First-principles data

We ran B3LYP on Bi2 Cl3 Cs3 I6 in P-3m1 (remark: it relaxed far from the starting structure) and found that its volume of the conventional unit cell is 697.1 Å³ and its number of formula units Z is 1. We ran PBEsol on C4 Nb3 Si2 Ti3 in P3m1 and found that its conventional cell volume is 147.4 Å³ and its number of atoms in the cell is 12. When Bi4 S1 Se1 Te4 in P2/m is calculated with r2SCAN+D3(BJ), the cell volume is 324.0 Å³, the number of formula units Z is 1 and the volume per atom is 32.40 Å³. When the silver bismuth technetium fluoride Ag20Bi3TcF32 in I-4 is calculated with r²SCAN, the conventional cell volume is 1561 Å³ and the number of atoms in the cell is 112. We ran PBEsol on As2 Ba1 Ca1 P2 in P-1 and found that its unit cell volume is 286.0 Å³ and its number of atoms in the cell is 12. We ran r²SCAN on the samarium ruthenium silicide SmRu2Si2 in I4/mmm and found that its volume of the conventional unit cell is 169.4 Å³ and its number of atoms in the cell is 10. We ran rev-vdW-DF2 on As4 Te3 in C2/m and found that its unit-cell volume is 363.6 Å³ and its number of formula units Z is 2. When the zirconium tungsten titanium nitride ZrWTi2N4 in P-3m1 is calculated with PBEsol, the cell volume is 82.29 Å³, the number of atoms in the cell is 8 and the volume per atom is 10.29 Å³.